V₃NiGa₄ (Pmn2₁); r2SCAN; gallium 4p occupation number per atom 2.4; DOS-weighted average of E − EF over occupied Ga 4p states -3.79 eV
wurtzite gallium(III) nitride (P6₃mc), Mg-Mg pair (Mg_{Ga}–Mg_{Ga}); r2SCAN; binding energy ((Mg_{Ga}-Mg_{Ga})⁻² from Mg_{Ga}⁻¹ + Mg_{Ga}⁻¹, positive = bound) -0.50 eV
AgIn3Sb2Te2 (P-4m2); r²SCAN+rVV10; density 5.79 g/cm3; energy relative to the most stable decomposition products 12 meV/atom; atomization energy per atom 2.97 eV atom⁻¹
AgGa₅S₈ (P-42m), temp. 600 K; r2SCAN; median vg (heat carriers, lowest-κ direction) 1.9 km/s; τ_median of heat carriers along the axis of smallest κ 29 ps
VNi₇ (Fm-3m), +3% equibiaxial strain in (001); PBEsol+DMFT; highest long-lived on-site d-electron moment in the paramagnetic (PM) phase 0.347 Bohr magnetons; maximum instantaneous local moment of a d shell 1.942 Bohr magnetons; mass enhancement m*/m 1.872
Ca2Pd2Si (C2/c); r²SCAN+rVV10; formation energy -0.79 eV atom⁻¹
amorphous Ti51Al31Zr18 oxide; r²SCAN+rVV10 (remark: a learned potential made the glass); specific heat capacity in the harmonic approximation at 500 K 0.780 J/(g K); specific heat capacity in the harmonic approximation at 600 K 0.812 J/(g K)
Ba₂SnSbSe₅ (Cmc2₁), (1 0 0) surface, half a plane of Ba₂SnSbSe₅ termination above Ba₂SnSbSe₅; r²SCAN+rVV10; WF 4.11 eV